Simulation summary

Crystal, Space group, Functional, Result
Mn2(PO4)F, C2/c, r2SCAN+U, m_e* (DOS) 0.34 m_e; N_c at 300 K 5.1e+18 cm⁻³; energy separation to the next conduction band of the same spin 1.17 eV; energy of the opposite-spin conduction band minimum above the CBM 0.04 eV; effective mass (holes) 4.1 m_e; valence-band density-of-states effective mass 6.4 m_e
TlCaIO6, P-31c, r2SCAN, m_e* (DOS) 0.42 m_e; N_c at 300 K 6.9e+18 cm⁻³; E_CB2 − E_CB1 0.92 eV; effective mass (holes) 9.3 m_e; valence-band density-of-states effective mass 12 m_e; effective density of states in the valence band at 300 K 1.1e+21 cm⁻³
BaNi2S3, P41212, r2SCAN, m_e* (DOS) 3.9 m_e; N_c at 300 K 1.9e+20 cm⁻³; E_CB2 − E_CB1 0.03 eV; effective mass (holes) 2.2 m_e; valence-band density-of-states effective mass 2.1 m_e; effective density of states in the valence band at 300 K 7.5e+19 cm⁻³
Gd2MnSbO7, Imma, r2SCAN+U, m_e* (DOS) 0.65 m_e; N_c at 300 K 1.3e+19 cm⁻³; energy separation to the next conduction band of the same spin 1.56 eV; energy of the opposite-spin conduction band minimum above the CBM 1.97 eV; effective mass (holes) 2.1 m_e; valence-band density-of-states effective mass 2.8 m_e
F₅Fr₂ORbZr, I4mm, r2SCAN, m_e* (DOS) 0.43 m_e; N_c at 300 K 7e+18 cm⁻³; E_CB2 − E_CB1 0.44 eV; effective mass (holes) 5.4 m_e; valence-band density-of-states effective mass 29 m_e; effective density of states in the valence band at 300 K 3.9e+21 cm⁻³
Ba2ZrSeS3, Immm, r2SCAN+rVV10, m_e* (DOS) 0.89 m_e; N_c at 300 K 2.1e+19 cm⁻³; E_CB2 − E_CB1 0.89 eV; effective mass (holes) 0.97 m_e; valence-band density-of-states effective mass 2.1 m_e; effective density of states in the valence band at 300 K 7.4e+19 cm⁻³
Na4BeCl6, Cc, r2SCAN+rVV10, m_e* (DOS) 0.45 m_e; N_c at 300 K 7.6e+18 cm⁻³; E_CB2 − E_CB1 1.05 eV; effective mass (holes) 24 m_e; valence-band density-of-states effective mass 11 m_e; effective density of states in the valence band at 300 K 9.7e+20 cm⁻³
As₂O₈PuRb₃, C2/m, r2SCAN, m_e* (DOS) 22 m_e; N_c at 300 K 2.5e+21 cm⁻³; energy separation to the next conduction band of the same spin 0.02 eV; valence-band density-of-states effective mass 21 m_e; effective density of states in the valence band at 300 K 2.4e+21 cm⁻³; energy separation to the next valence band of the same spin 0.16 eV
CoCs₂O₁₂U₃, R3̄m, r2SCAN+U, m_e* (DOS) 13 m_e; N_c at 300 K 1.2e+21 cm⁻³; energy separation to the next conduction band of the same spin 0.00 eV; effective mass (holes) 2.6 m_e; valence-band density-of-states effective mass 5.5 m_e; effective density of states in the valence band at 300 K 3.2e+20 cm⁻³
CaMn₈O₁₆, Pc, r2SCAN+U, m_e* (DOS) 9.9 m_e; N_c at 300 K 7.8e+20 cm⁻³; energy separation to the next conduction band of the same spin 0.00 eV; effective mass (holes) 6.3 m_e; valence-band density-of-states effective mass 8.5 m_e; effective density of states in the valence band at 300 K 6.2e+20 cm⁻³
BiMnO4, I41/a, r2SCAN+U, m_e* (DOS) 7.6 m_e; N_c at 300 K 5.2e+20 cm⁻³; energy separation to the next conduction band of the same spin 0.02 eV; effective mass (holes) 2.0 m_e; valence-band density-of-states effective mass 1.9 m_e; effective density of states in the valence band at 300 K 6.4e+19 cm⁻³
Ba₉N₁₂Ta₂, P1̄, r2SCAN, m_e* (DOS) 6.4 m_e; N_c at 300 K 4.1e+20 cm⁻³; E_CB2 − E_CB1 0.00 eV; effective mass (holes) 11 m_e; valence-band density-of-states effective mass 7.9 m_e; effective density of states in the valence band at 300 K 5.5e+20 cm⁻³
CrF₆Li₂Sn, P1, r2SCAN+U, m_e* (DOS) 2.4 m_e; N_c at 300 K 9.5e+19 cm⁻³; energy separation to the next conduction band of the same spin 0.19 eV; valence-band density-of-states effective mass 24 m_e; effective density of states in the valence band at 300 K 3e+21 cm⁻³; energy separation to the next valence band of the same spin 0.45 eV
AgBaTe₃Y, Cmcm, r2SCAN+rVV10, m_e* (DOS) 0.68 m_e; N_c at 300 K 1.4e+19 cm⁻³; E_CB2 − E_CB1 0.22 eV; effective mass (holes) 0.45 m_e; valence-band density-of-states effective mass 0.50 m_e; effective density of states in the valence band at 300 K 9e+18 cm⁻³
F₆InKNa₂, R3, r2SCAN, m_e* (DOS) 0.64 m_e; N_c at 300 K 1.3e+19 cm⁻³; E_CB2 − E_CB1 4.54 eV; effective mass (holes) 48 m_e; valence-band density-of-states effective mass 45 m_e; effective density of states in the valence band at 300 K 7.7e+21 cm⁻³
NaCu3TiS4, P-43m, r2SCAN, m_e* (DOS) 4.1 m_e; N_c at 300 K 2.1e+20 cm⁻³; E_CB2 − E_CB1 0.28 eV; effective mass (holes) 1.0 m_e; valence-band density-of-states effective mass 2.3 m_e; effective density of states in the valence band at 300 K 9e+19 cm⁻³
Fe₃Mn₂NiO₂₄P₆, P1, r2SCAN+U, m_e* (DOS) 2.4 m_e; N_c at 300 K 9.2e+19 cm⁻³; energy separation to the next conduction band of the same spin 0.56 eV; energy of the opposite-spin conduction band minimum above the CBM 2.32 eV; effective mass (holes) 5.6 m_e; valence-band density-of-states effective mass 4.4 m_e
Ba₂CrLuO₆, Fm3̄m, r2SCAN+U, m_e* (DOS) 2.8 m_e; N_c at 300 K 1.2e+20 cm⁻³; energy separation to the next conduction band of the same spin 0.00 eV; energy of the opposite-spin conduction band minimum above the CBM 1.00 eV; effective mass (holes) 5.3 m_e; valence-band density-of-states effective mass 8.6 m_e
AgGeInSe₄, I4̄, r2SCAN+rVV10, m_e* (DOS) 0.20 m_e; N_c at 300 K 2.2e+18 cm⁻³; E_CB2 − E_CB1 1.25 eV; effective mass (holes) 1.1 m_e; valence-band density-of-states effective mass 2.2 m_e; effective density of states in the valence band at 300 K 8.2e+19 cm⁻³
GaHO₄Sr₃, I4/mcm, r2SCAN, m_e* (DOS) 2.1 m_e; N_c at 300 K 7.4e+19 cm⁻³; E_CB2 − E_CB1 0.38 eV; effective mass (holes) 1.4 m_e; valence-band density-of-states effective mass 1.3 m_e; effective density of states in the valence band at 300 K 3.6e+19 cm⁻³
FrTaN2, Fd-3m, r2SCAN, m_e* (DOS) 0.77 m_e; N_c at 300 K 1.7e+19 cm⁻³; E_CB2 − E_CB1 0.00 eV; effective mass (holes) 0.58 m_e; valence-band density-of-states effective mass 4.2 m_e; effective density of states in the valence band at 300 K 2.2e+20 cm⁻³
NdO₃Sc, Pnma, r2SCAN, m_e* (DOS) 3.1 m_e; N_c at 300 K 1.3e+20 cm⁻³; E_CB2 − E_CB1 0.02 eV; effective mass (holes) 2.4 m_e; valence-band density-of-states effective mass 4.3 m_e; effective density of states in the valence band at 300 K 2.3e+20 cm⁻³
InGe2TaO8, I-4m2, r2SCAN, m_e* (DOS) 0.37 m_e; N_c at 300 K 5.7e+18 cm⁻³; E_CB2 − E_CB1 0.53 eV; effective mass (holes) 3.1 m_e; valence-band density-of-states effective mass 12 m_e; effective density of states in the valence band at 300 K 1e+21 cm⁻³
Br₂K₅O₄Sb, Amm2, r2SCAN+rVV10, m_e* (DOS) 0.57 m_e; N_c at 300 K 1.1e+19 cm⁻³; E_CB2 − E_CB1 2.39 eV; effective mass (holes) 4.7 m_e; valence-band density-of-states effective mass 6.0 m_e; effective density of states in the valence band at 300 K 3.6e+20 cm⁻³